First-principles data

According to LDA, Hf<sub>2</sub>VTiO<sub>8</sub> (space group C222) (remark: doubtful: it includes the strain energy of another functional's geometry) has an enthalpy of formation of -3.56 eV/atom.

At the r2SCAN+U level, Na<sub>2</sub>InUCl<sub>8</sub> (space group P2/m) shows an enthalpy of formation of -1.88 eV/atom.

According to PBEsol, NaSr<sub>2</sub>(SO<sub>4</sub>)<sub>2</sub>(OH) (space group P3<sub>1</sub>) has an enthalpy of formation of -2.11 eV/atom.

According to r2SCAN, Cr<sub>4</sub>ZnC<sub>2</sub>As (space group P-6m2) has an enthalpy of formation of -0.02 eV/atom.

According to r2SCAN, Mg<sub>5</sub>In<sub>12</sub>Sn<sub>2</sub> (space group C2/m) has an enthalpy of formation of -0.02 eV/atom.

According to r2SCAN, K<sub>4</sub>YPu<sub>3</sub>O<sub>12</sub> (space group I4/mmm) has an enthalpy of formation of -2.76 eV/atom.

According to r2SCAN, PdPtAgIn (space group Pmmm) has an enthalpy of formation of -0.40 eV/atom.

At the LDA level, ordered Cs<sub>3</sub>OCl<sub>0.5</sub>Br<sub>0.5</sub> (space group Cmmm) (remark: doubtful: it includes the strain energy of another functional's geometry) shows an enthalpy of formation of -1.53 eV/atom.

At the r2SCAN level, AuCu<sub>2</sub>SiS<sub>4</sub> (space group I-42m) shows an enthalpy of formation of -0.43 eV/atom.

According to HSE06, Au2HgSnSeTe3 (space group Cm) has an enthalpy of formation of -0.18 eV/atom.

According to r2SCAN, NaMnP (space group R-3m) has an enthalpy of formation of -0.57 eV/atom.

According to LDA, Ni<sub>2</sub>MoS<sub>2</sub>Se<sub>4</sub> (space group P3m1) has an enthalpy of formation of -0.43 eV/atom.

In the lab, Cu3SbSe4 (I-42m) shows a formation enthalpy of -178.6 kJ/mol (298 K, EMF). According to LAK, Cu<sub>3</sub>SbSe<sub>4</sub> (space group I-42m) has an enthalpy of formation of -0.27 eV/atom.

According to PET-OMat-S (machine-learned potential), Ti<sub>5</sub>AlSn<sub>2</sub> (space group I4/mcm) has an enthalpy of formation of -0.36 eV/atom.

According to r2SCAN+rVV10, Bi<sub>3</sub>InSe<sub>6</sub> (space group P2<sub>1</sub>/m) has an enthalpy of formation of -0.48 eV/atom.

According to r2SCAN+rVV10, ZnSb<sub>2</sub> (space group P4<sub>3</sub>2<sub>1</sub>2) has an enthalpy of formation of -0.05 eV/atom.

According to r2SCAN, a random alloy of Gd0.5Y1.5BiO2 (space group I4/mmm) has an enthalpy of formation of -2.92 eV/atom.

According to LAK, Au<sub>2</sub>PdZn (space group P4/mmm) (remark: doubtful: it includes the strain energy of another functional's geometry) has an enthalpy of formation of -0.16 eV/atom.

At the r2SCAN level, CuMnS<sub>2</sub> (space group P-4m2) shows an enthalpy of formation of -0.69 eV/atom.

At the r2SCAN+U+rVV10 level, Fe(SO<sub>4</sub>)<sub>2</sub> (space group C2/m) shows an enthalpy of formation of -1.35 eV/atom.

At the r2SCAN level, SrIrO<sub>3</sub> (space group C2/c) shows an enthalpy of formation of -1.77 eV/atom.

According to r2SCAN, Y3RuAg2 (space group P4/mmm) has an enthalpy of formation of -0.36 eV/atom.

According to vdW-DF-C09, Li<sub>2</sub>GeTe<sub>3</sub> (space group Imm2) has an enthalpy of formation of -0.45 eV/atom.

According to r2SCAN, Ba<sub>2</sub>SrAg<sub>3</sub>Cu<sub>3</sub>Si<sub>3</sub>Te<sub>12</sub> (space group P1) has an enthalpy of formation of -0.61 eV/atom.